RbTaO2F2 (space group No. 123) / r²SCAN+rVV10 / calculated min. direct gap 3.53 eV
alpha-tin monoxide / a calculation of effective masses (r²SCAN on HSE06's structure, without spin-orbit coupling) / average hole effective mass 1.09 m_e / conduction-band density of states effective mass 0.53 m_e / lightest principal electron mass 0.26 m_e / electron effective mass in the heaviest direction 0.45 m_e / splitting between the lowest and next conduction bands at the conduction band minimum 0.00 eV / DOS effective mass md* for holes 1.99 m_e
LuTaOs2 (space group Fm-3m), no spin / DFT-r2SCAN / mass per unit volume 18.11 g cm⁻³ / atomization energy per atom 7.56 eV per atom / N(EF) 0.11 per eV per atom
NiCuSb2 (space group No. 164) / DFT-r2SCAN / phonon-limited resistivity along the most conductive direction at 300 K 7.96 uOhm cm
W2CoOs4Ir (space group Amm2) / DFT-r2SCAN / mass per unit volume 20.49 g cm⁻³ / atomization energy per atom 7.63 eV per atom / N(EF) 0.49 per eV per atom
K2BiTaO6 (space group No. 127) / DFT-r2SCAN / mass per unit volume 6.97 g cm⁻³ / energy relative to the most stable decomposition products 42 meV atom⁻¹ / atomization energy per atom 4.97 eV per atom
triclinic CaGe2O5, gap: G0W0, wavelength: 589, thickness: 500 / r²SCAN with independent particles and G0W0's gap / polarization anisotropy of the absorption onset 0.52 eV / α at λ = 589 nm 0.00 per μm / IPA optical dielectric constant 3.18 / Abbe's number 62.0
NaScW2O8 (space group C2/c) / DFT-r2SCAN / mass per unit volume 6.48 g cm⁻³ / energy relative to the most stable decomposition products 26 meV atom⁻¹ / atomization energy per atom 6.30 eV per atom; vs expt.: NaScW2O8 (P2/c): density = 6.34 g/cm³ (single crystal)
YSnTe2Se2 (space group P4/nmm) / r²SCAN+rVV10 / net magnetic moment μ 0.00 μB per atom
fluorite-type lanthanum dihydride / PET-MAD-S 1.6 (machine-learned potential) / lowest Γ-point phonon frequency excluding acoustic modes (imaginary reported as negative) 817.3 1/cm
K2Cu3Te3 (space group No. 129) / DFT-r2SCAN / net magnetic moment μ 0.00 μB per atom
TbTl8 (space group No. 139) / DFT-r2SCAN (remark: 4f moments left out) / net magnetic moment μ 0.00 μB per atom
hexagonal boron nitride, +2.4% axial strain in the [11-20] direction / DFT (LDA) / electron effective mass m* 0.51 m_e
Co3ZnH (space group No. 160) / DFT-PBEsol / heat of formation -0.02 eV per atom
Nb3WO8 (space group No. 10) / PET-MAD-S 1.6 (machine-learned potential) / lowest Γ-point phonon frequency excluding acoustic modes (imaginary reported as negative) 80.64 1/cm
CsCl-type LaCd (space group Pm-3m) / DFT-r2SCAN / largest atomic magnetic moment 0.20 μB / μ0M 0.08 T / magnitude of the spin polarisation of the Fermi-level density of states 33 % / energy of the lowest non-ferromagnetic order relative to the ferromagnetic state 15 meV per magnetic atom
ScSn3F9 (space group No. 148) / r²SCAN+rVV10 / atomic volume 16.8 Å³ per atom
CsInTe2 (space group No. 140) / r²SCAN+rVV10 / net magnetic moment μ 0.00 μB per atom
ordered Mg1.5Cd1.5O (space group No. 164) / DFT-r2SCAN / atomic volume 15.2 Å³ per atom
BiZnO2Cl (space group No. 129) / r²SCAN+D4 / atomic volume 20.5 Å³ per atom
YNiSb (space group No. 216) / DFT-HSE06 / calculated band gap 0.45 eV
SiBiPo3 (space group No. 148) / r²SCAN+rVV10 / net magnetic moment μ 0.00 μB per atom
Na3TmTl4 (space group I-4m2) / DFT-r2SCAN (remark: 4f moments left out) / net magnetic moment μ 0.00 μB per atom
hexagonal molybdenum phosphide / revPBE / electronic DOS in a window of about ±0.2 eV centered on the Fermi energy 0.383 states/eV per atom / mean magnitude of the group velocity on the Fermi surface 6.285 10⁵ m/s